DFT results

LiGd2MgAl2 (space group No. 12); DFT (r2SCAN); shear modulus μ: 36.9 GPa; elastic modulus: 90 GPa
LiMgN (space group No. 166); an independent-particle absorption spectrum (r²SCAN+rVV10, shifted to HSE06's gap); birefringence Δn at 589 nm: 0.140; real part of the complex refractive index at 589 nm: 2.21; calculated absorption onset relative to the band gap: 0.14 eV
Ru3Al (space group No. 71); LAK (remark: doubtful: it includes the strain energy of another functional's geometry); enthalpy of formation: -0.20 eV per atom
YRh6Si3P (space group No. 187); linear response in PBEsol; electron-phonon coupling parameter λel-ph: 0.21
PbSiGe2 (space group P-4m2); DFT-PBEsol; G_VRH: 30.08 GPa; polycrystalline Young's modulus (Hill): 76.74 GPa; elastic modulus C11: 100.2 GPa; elastic modulus C12: 30.42 GPa; elastic modulus C13: 41.31 GPa; elastic modulus C33: 86.15 GPa
BaSnI (space group R-3m); r²SCAN+rVV10; mean atomic volume: 42.3 Å³/atom
La2Ru2Al (space group No. 15); DFT (r2SCAN); mean atomic volume: 22.3 Å³/atom
Rb3Na2Os2O11 (space group P1); DFT (r2SCAN); D_calc: 4.60 g/cm^3; E_coh per atom: 4.30 eV per atom
Sr2SiP4 (space group I-42d); DFT (r2SCAN); largest principal effective mass of holes: 2.675 m0; energy separation between the highest and second-highest valence bands at the VBM k-point: 0.58 eV; n-type Nv*K*: 5.0
HfSeS (space group No. 11); DFT (r2SCAN); enthalpy of formation: -1.68 eV per atom
Ac2Hf3O9 (space group No. 51); DFT (r2SCAN); magnetic moment: 0.00 μ_B/atom
GdRhPtSi (space group No. 63); DFT (r2SCAN); D_calc: 11.02 g/cm^3; formation energy with respect to competing phases: -86 meV atom⁻¹; E_coh per atom: 6.22 eV per atom; density of states at the Fermi level: 0.33 per eV per atom
HgZn2S2Te (space group P3m1); DFT-PBEsol; elastic modulus C44: 19.56 GPa; VRH Poisson's ratio: 0.337; polycrystalline longitudinal elastic wave velocity vl: 3.855 km s⁻¹; isotropic aggregate VS: 1.914 km s⁻¹; θD from the mean sound velocity: 221.2 K
rutile-type RuO2; DFT-PBEsol; ρ(300 K): 39.6 μΩ cm [experimental value: resistivity 50 μΩ cm (approximate value)]
CdS (space group P63/mmc); PBE+D3(BJ); bulk elastic modulus: 76 GPa [experimental value: CdS (wurtzite, P63mc): bulk modulus 62 GPa (298 K)]
Au2InGa2Sn (space group R3m), (0001) surface; r²SCAN+rVV10; surface formation energy: 0.69 J m⁻²
BaFeO2F (space group P4/mmm), double counting: following, kelvin: 600; PBEsol+DMFT at 600 K, paramagnetic; band gap of the paramagnetic state from DMFT: 2.4 eV; largest long-lived local moment along one axis in paramagnetic DMFT: 4.7 μ_B; maximum root-mean-square z component of the instantaneous local moment in DMFT: 4.71 μ_B
RbNaAl2Te4 (space group I422); r²SCAN+rVV10; lowest optical phonon frequency: -16 cm-1; highest Γ-point phonon frequency including LO–TO splitting: 344 cm-1
LaGeBr (space group No. 164); vdW-DF-cx; magnetic moment: 0.00 μ_B/atom
LiYPb (space group No. 186); DFT (r2SCAN); bulk elastic modulus: 53 GPa
Hf2N2O (space group I4/mmm), (101) surface, 3.7 Å film; HSE06@PBE; calculated smallest direct gap: 4.604 eV
Mg2ZnTe (space group Fm-3m); r²SCAN+rVV10; enthalpy of formation: -0.01 eV per atom
GaAlO3 (space group No. 8), V_{O} (q = 0) center (next to 1 Al and 3 Ga), 30-site supercell, all Δμ = 0 relative to the elemental phases; DFT-PBEsol; energy of formation: 4.95 eV
PbICl (space group No. 62); an optimally tuned hybrid (PBE-based); optimally tuned αSR: 35.5 %; Wannier function spread (tuning orbital): 3.55 Å²